At the the learned potential PET-OMATPES, at its own relaxed structure and not DFT's level, Np3O9Rb2 [P4/mmm] shows a mean atomic volume of the MLFF-optimized structure of 16.54 Å³ per atom, an E_f (MLIP energies, MLIP-relaxed geometries) of -3.001 eV per atom and an energy relative to competing phases from a machine-learning potential at its own optimized geometries of 82 meV per atom. According to the learned potential PET-OMATPES, at its own relaxed structure and not DFT's, RbNiSbF6 [P-1] has a mean atomic volume of the MLFF-optimized structure of 18.17 Å³ per atom, an E_f (MLIP energies, MLIP-relaxed geometries) of -2.533 eV per atom and an energy relative to competing phases from a machine-learning potential at its own optimized geometries of 72 meV per atom.